Crystal & Space group & Functional & Result \\
\hline
LaScCo4B4 & P4/mmm & r2SCAN & energy above hull 4 meV/atom; cohesive energy 5.66 eV/atom; states at Fermi level 0.30 per eV per atom; unenhanced Sommerfeld coefficient 7.1 mJ/(mol K²); density 6.62 g/cm³ \\
Ag4 Ca1 La5 & P4/mmm, tetragonal & r2SCAN & energy above hull 42 meV/atom; cohesive energy 3.51 eV/atom; states at Fermi level 0.95 per eV per atom; unenhanced Sommerfeld coefficient 22.4 mJ/(mol K²); density 6.33 g/cm³ \\
Cu1 Pd2 Sc3 & P4/mmm, tetragonal & r2SCAN & energy above hull 0.0 meV/atom; cohesive energy 4.73 eV/atom; states at Fermi level 0.65 per eV per atom; unenhanced Sommerfeld coefficient 9.12 mJ/(mol K²); density 6.48 g/cm³ \\
CaMnAl4 & Pmma & r2SCAN & energy above hull 71 meV/atom; cohesive energy 3.52 eV/atom; states at Fermi level 0.39 per eV per atom; unenhanced Sommerfeld coefficient 5.52 mJ/(mol K²); density 3.07 g/cm³ \\
Hf1 Ni1 Zn1 & P-62m, hexagonal & r2SCAN & energy above hull 0.0 meV/atom; cohesive energy 4.60 eV/atom; states at Fermi level 0.63 per eV per atom; unenhanced Sommerfeld coefficient 4.44 mJ/(mol K²); density 11.15 g/cm³; formation energy with spin-orbit coupling -0.443 eV/atom \\
Mo1 Ni12 Sn3 & P4/mmm, tetragonal & r2SCAN & energy above hull 25 meV/atom; cohesive energy 4.54 eV/atom; states at Fermi level 0.58 per eV per atom; unenhanced Sommerfeld coefficient 22.1 mJ/(mol K²); density 9.75 g/cm³; formation energy with spin-orbit coupling -0.089 eV/atom \\
Ba11 Sr3 & Immm, orthorhombic & r2SCAN & energy above hull 37 meV/atom; cohesive energy 1.97 eV/atom; states at Fermi level 0.81 per eV per atom; unenhanced Sommerfeld coefficient 26.6 mJ/(mol K²); density 3.23 g/cm³ \\
Au5 Y1 & P-62m, hexagonal & r2SCAN & energy above hull 71 meV/atom; cohesive energy 3.99 eV/atom; states at Fermi level 0.46 per eV per atom; unenhanced Sommerfeld coefficient 6.60 mJ/(mol K²); density 15.58 g/cm³; formation energy with spin-orbit coupling -0.448 eV/atom \\
Am1 F1 S1 & P4/nmm, tetragonal & r2SCAN & energy above hull 8 meV/atom; cohesive energy 4.94 eV/atom; states at Fermi level 0.76 per eV per atom; unenhanced Sommerfeld coefficient 5.34 mJ/(mol K²); density 9.25 g/cm³; formation energy with spin-orbit coupling -2.948 eV/atom \\
In8 Pd1 Y2 & P4/mmm, tetragonal & r2SCAN & energy above hull 2 meV/atom; cohesive energy 3.39 eV/atom; states at Fermi level 0.38 per eV per atom; unenhanced Sommerfeld coefficient 9.8 mJ/(mol K²); density 7.63 g/cm³ \\
Fe1 Ir3 P4 Y2 & P-4m2, tetragonal & r2SCAN & energy above hull 83 meV/atom; cohesive energy 5.80 eV/atom; states at Fermi level 0.47 per eV per atom; unenhanced Sommerfeld coefficient 11.1 mJ/(mol K²); density 9.71 g/cm³; formation energy with spin-orbit coupling -1.014 eV/atom \\
Nb2 Rh1 Zn1 & P4/mmm, tetragonal & r2SCAN & energy above hull 92 meV/atom; cohesive energy 5.22 eV/atom; states at Fermi level 0.70 per eV per atom; unenhanced Sommerfeld coefficient 6.64 mJ/(mol K²); density 9.40 g/cm³ \\
SrNb5O13 & Pbcm & r2SCAN & energy above hull 22 meV/atom; cohesive energy 6.70 eV/atom; states at Fermi level 0.11 per eV per atom; unenhanced Sommerfeld coefficient 4.9 mJ/(mol K²); density 5.06 g/cm³ \\
Mo1 Pd4 Ti5 & P4/mmm, tetragonal & r2SCAN & energy above hull 54 meV/atom; cohesive energy 5.00 eV/atom; states at Fermi level 0.92 per eV per atom; unenhanced Sommerfeld coefficient 21.6 mJ/(mol K²); density 8.06 g/cm³ \\
Ce3Pu2O9 & I-4m2 & r2SCAN & energy above hull 62 meV/atom; cohesive energy 6.75 eV/atom; states at Fermi level 0.89 per eV per atom; unenhanced Sommerfeld coefficient 29.3 mJ/(mol K²); density 8.56 g/cm³; formation energy with spin-orbit coupling -3.627 eV/atom \\
LaAuAs & Cm & r2SCAN & energy above hull 110 meV/atom; cohesive energy 4.52 eV/atom; states at Fermi level 0.46 per eV per atom; unenhanced Sommerfeld coefficient 3.24 mJ/(mol K²); density 9.37 g/cm³; formation energy with spin-orbit coupling -1.133 eV/atom \\
Al3 Mg1 Rh1 & Pnma, orthorhombic & r2SCAN & energy above hull 87 meV/atom; cohesive energy 4.06 eV/atom; states at Fermi level 0.33 per eV per atom; unenhanced Sommerfeld coefficient 3.95 mJ/(mol K²); density 4.06 g/cm³ \\
Ag12 Ca2 Ga5 & R-3m, rhombohedral & r2SCAN & energy above hull 65 meV/atom; cohesive energy 2.92 eV/atom; states at Fermi level 0.25 per eV per atom; unenhanced Sommerfeld coefficient 11.0 mJ/(mol K²); density 7.99 g/cm³ \\
Rh8 Ru1 & I4/mmm, tetragonal & r2SCAN & energy above hull 0.0 meV/atom; cohesive energy 5.54 eV/atom; states at Fermi level 1.03 per eV per atom; unenhanced Sommerfeld coefficient 21.78 mJ/(mol K²); density 12.46 g/cm³ \\
Cs6TcP4 & P63mc & r2SCAN+rVV10 & energy above hull 0.0 meV/atom; cohesive energy 2.83 eV/atom; states at Fermi level 0.41 per eV per atom; unenhanced Sommerfeld coefficient 10.7 mJ/(mol K²); density 3.99 g/cm³ \\
Cu1 Fe3 Zr8 & C222, orthorhombic & r2SCAN & energy above hull 93 meV/atom; cohesive energy 5.30 eV/atom; states at Fermi level 1.13 per eV per atom; unenhanced Sommerfeld coefficient 31.8 mJ/(mol K²); density 6.98 g/cm³ \\
RbTlSb & C2/m & r2SCAN+rVV10 & energy above hull 20 meV/atom; cohesive energy 2.37 eV/atom; states at Fermi level 0.16 per eV per atom; unenhanced Sommerfeld coefficient 1.17 mJ/(mol K²); density 6.26 g/cm³; formation energy with spin-orbit coupling -0.376 eV/atom \\
Zr6MnTe2 & P-62m & r2SCAN & energy above hull 0.0 meV/atom; cohesive energy 5.20 eV/atom; states at Fermi level 0.59 per eV per atom; unenhanced Sommerfeld coefficient 12.42 mJ/(mol K²); density 7.32 g/cm³; formation energy with spin-orbit coupling -0.542 eV/atom \\
Al2 Sr3 & Cmmm, orthorhombic & r2SCAN & energy above hull 46 meV/atom; cohesive energy 2.68 eV/atom; states at Fermi level 0.91 per eV per atom; unenhanced Sommerfeld coefficient 10.75 mJ/(mol K²); density 2.74 g/cm³ \\
Ga1 Nb1 Ta2 & P4/mmm, tetragonal & r2SCAN & energy above hull 92 meV/atom; cohesive energy 6.49 eV/atom; states at Fermi level 0.49 per eV per atom; unenhanced Sommerfeld coefficient 4.60 mJ/(mol K²); density 12.7 g/cm³; formation energy with spin-orbit coupling -0.194 eV/atom \\
C1 Ga1 Hf2 & R3m, rhombohedral & r2SCAN & energy above hull 58 meV/atom; cohesive energy 6.60 eV/atom; states at Fermi level 0.22 per eV per atom; unenhanced Sommerfeld coefficient 2.04 mJ/(mol K²); density 11.2 g/cm³; formation energy with spin-orbit coupling -0.810 eV/atom \\
HoCoSi & Pnma & r2SCAN & energy above hull 34 meV/atom; states at Fermi level 0.67 per eV per atom; unenhanced Sommerfeld coefficient 4.71 mJ/(mol K²); density 8.53 g/cm³; net moment without 4f moments 0.00 μB per formula unit \\
Fe4 Sb12 Te1 & Im-3, cubic & r2SCAN & energy above hull 115 meV/atom; cohesive energy 2.93 eV/atom; states at Fermi level 0.53 per eV per atom; unenhanced Sommerfeld coefficient 21.2 mJ/(mol K²); density 7.50 g/cm³; formation energy with spin-orbit coupling 0.099 eV/atom \\
In3 La4 Sn1 & Pmm2, orthorhombic & r2SCAN & energy above hull 16 meV/atom; cohesive energy 4.00 eV/atom; states at Fermi level 0.61 per eV per atom; unenhanced Sommerfeld coefficient 11.52 mJ/(mol K²); density 6.41 g/cm³; formation energy with spin-orbit coupling -0.734 eV/atom \\
Al1 Ga2 V1 & I-4m2, tetragonal & r2SCAN & energy above hull 20 meV/atom; cohesive energy 3.76 eV/atom; states at Fermi level 0.15 per eV per atom; unenhanced Sommerfeld coefficient 1.44 mJ/(mol K²); density 6.30 g/cm³ \\
La8IrAl2 & C2/m & r2SCAN & energy above hull 31 meV/atom; cohesive energy 4.51 eV/atom; states at Fermi level 0.90 per eV per atom; unenhanced Sommerfeld coefficient 23.2 mJ/(mol K²); density 6.70 g/cm³; formation energy with spin-orbit coupling -0.344 eV/atom \\
B2 Ni5 & C2/c, monoclinic & r2SCAN & energy above hull 0.0 meV/atom; cohesive energy 5.35 eV/atom; states at Fermi level 0.46 per eV per atom; unenhanced Sommerfeld coefficient 7.63 mJ/(mol K²); density 8.26 g/cm³ \\